crystal & space group & system & functional & result \\
\hline
rhombohedral TlKO$_2$ & R-3m & - & r2SCAN+rVV10 & compression modulus 90 GPa \\
rhombohedral Ca$_2$NCl & R-3m & (11-20) slab, 7.2 Å thick film & r2SCAN+D3(BJ)-ATM & conduction band minimum below the vacuum level 1.4 eV \\
rock salt BiY & - & - & PBEsol with the coupling to phonons & electronic specific heat coefficient γ 0.81 mJ/(mol K²) \\
L21 GaTaCo$_2$ & - & - & DFT (r2SCAN) & compression modulus 219 GPa \\